{"compound": "C₁₀H₁₄N₂O₃", "space_group": "P-1, no. 2", "method": "r2SCAN+rVV10", "NN H–N separation [Å]": 1.04, "NN C–H separation [Å]": 1.08, "NN O–N separation [Å]": 1.24, "NN C–O separation [Å]": 1.28, "smallest carbon–carbon separation d_min [Å]": 1.37}
{"compound": "TlCeIn₂Cl₆", "space_group": "R3, no. 146", "method": "r2SCAN+U", "NN Ce–Cl separation [Å]": 2.76, "NN In–Cl separation [Å]": 3.03, "NN Tl–Cl separation [Å]": 3.14}
{"compound": "TiTaNb₁₄", "space_group": "Cmmm, no. 65", "method": "DFT-r2SCAN", "smallest niobium–niobium separation d_min [Å]": 2.82, "NN Ta–Nb separation [Å]": 2.86, "NN Ti–Nb separation [Å]": 2.86}
{"compound": "SrAgSnTe₃", "space_group": "P2₁/m, no. 11", "method": "r2SCAN+rVV10", "smallest silver–silver separation d_min [Å]": 2.81, "NN Ag–Te separation [Å]": 2.85, "NN Sn–Te separation [Å]": 3.01, "NN Sr–Te separation [Å]": 3.37}
{"compound": "Na₂Mg(PO₄)F", "space_group": "Pbcn, no. 60", "method": "DFT-r2SCAN", "NN P–O separation [Å]": 1.53, "NN Mg–F separation [Å]": 1.98, "NN Na–O separation [Å]": 2.27, "NN Na–F separation [Å]": 2.34}
{"compound": "Tl₃PbCu₂F₉", "space_group": "C2, no. 5", "method": "r2SCAN+U", "NN Cu–F separation [Å]": 1.88, "NN Pb–F separation [Å]": 2.31, "NN Tl–F separation [Å]": 2.74}
{"compound": "MgRhIrZn", "space_group": "F-43m, no. 216", "method": "DFT-r2SCAN", "NN Mg–Ir separation [Å]": 2.63, "NN Mg–Rh separation [Å]": 2.63, "NN Rh–Zn separation [Å]": 2.63}
{"compound": "C₂₆H₂₄N₂O₁₀S₂Zn", "space_group": "P-1, no. 2", "method": "r2SCAN+rVV10", "NN H–O separation [Å]": 1.06, "NN H–C separation [Å]": 1.08, "NN C–O separation [Å]": 1.22, "NN N–C separation [Å]": 1.33, "smallest carbon–carbon separation d_min [Å]": 1.37, "NN O–S separation [Å]": 1.52}